When rhenium (space group Fm-3m, #225) is calculated with EAM (force field), the ΔE vs. HCP is 18.13 meV atom⁻¹.